Simulation summary

* hexagonal Pt2TiGe [No. 194]: r²SCAN conventional cell volume 128.8 Å³, number of atoms in the cell 8, volume per atom 16.10 Å³
* trigonal TiTa3C2P2 [No. 156]: r2SCAN+SOC unit cell volume (8 atoms) 105.7 Å³
* hexagonal SnReTe4 [No. 187]: rev-vdW-DF2 conventional cell volume (6 atoms) 170.6 Å³
* MnP-type ruthenium monophosphide: PBEsol cell volume (8 atoms) 105.2 Å³, volume per atom 13.15 Å³
* monoclinic MgZn2O3 [No. 5]: PBEsol volume of the unit cell (24 atoms) 284.3 Å³, volume per atom 11.85 Å³
* monoclinic KBaSbS4 [No. 11]: r2SCAN+rVV10 unit cell volume (14 atoms) 419.0 Å³, volume per atom 29.93 Å³
* orthorhombic CsRbPd2Te4 [No. 20]: r2SCAN+rVV10 cell volume V 2244 Å³, number of atoms in the cell 64
* tetragonal Mo3Co4Ni5 [No. 123]: PBEsol cell volume (12 atoms) 136.0 Å³
* gallium arsenide (GaAs): LDA conventional cell volume (Z = 4) 178.6 Å³, volume per atom 22.33 Å³
* cubic Pm2Ti2O7 [No. 227]: r²SCAN conventional cell volume (Z = 8) 1085 Å³
* trigonal Pt3Pd2 [No. 164]: MS0 volume of the unit cell 73.09 Å³, number of formula units Z 1, volume per atom 14.62 Å³
* α-cesium chloride: r²SCAN unit cell volume (2 atoms) 70.98 Å³, volume per atom 35.49 Å³
* rhombohedral Fe2CoMn [No. 166]: PET-OMat-S (machine-learned potential) conventional cell volume (hexagonal axes) 126.0 Å³, number of formula units Z 3
* PbSi7 [I-42m]: PET-MAD-S 1.6 (machine-learned potential) conventional cell volume 355.8 Å³, number of atoms in the cell 16
* orthorhombic zinc metasilicate (ZnSiO3) [No. 69]: r²SCAN conventional cell volume 633.2 Å³, number of formula units Z 8, volume per atom 15.83 Å³
* monoclinic C6H10EuN3O11P2 [No. 15]: r2SCAN+rVV10 volume of the conventional unit cell 1378 Å³, number of atoms in the cell 132, volume per atom 10.44 Å³